Simulation summary

r2SCAN+rVV10 gives Ga₃AlN₄ [Cmc2₁] a total spin moment of 0.00 μB per formula unit.
r2SCAN+rVV10 predicts that Cs₂La₂CoS₅ [P3m1] has a net magnetic moment per formula unit of 0.00 μB.
r2SCAN predicts that AgMg(SO4)2 [C2/m] has a total magnetic moment of 0.00 μB per formula unit.
r2SCAN gives Heusler MgPd₂In a total magnetic moment per formula unit of 0.00 μB.
HISS predicts that Sc₄TiCd₅ [P4/mmm] (remark: another spin order may be lower) has a net moment of 1.39 μB/formula unit.
r2SCAN+rVV10 predicts that CrRhS₃ [P2₁/m] has a total magnetic moment per formula unit of 0.00 μB.
r2SCAN predicts that Co₄Pt₂Ni₂Al₃Si [Fmm2] (remark: doubtful: the cell isn't fully relaxed; another spin order may be lower) has a magnetic moment of 3.44 μB per formula unit.
rev-vdW-DF2 predicts that 1T-TiS2 [P-3m1] has a total spin moment of 0.00 μB/formula unit.
r2SCAN gives Na₃SnF₅ [P2/m] a total magnetic moment per formula unit of 0.00 μB.
r2SCAN+U gives Sr2NiMoO6 [I4/m] a total spin moment of 0.00 μB/formula unit.
rMS-RPBEl predicts that Mn2FeGe [P4/mmm] (remark: other calculations of this phase find no net moment) has a total spin moment per formula unit of 6.08 μB.
PBE predicts that FeNi₄S₈ [R3̄m] (remark: doubtful; another spin order may be lower) has a net moment of 2.07 μB/formula unit.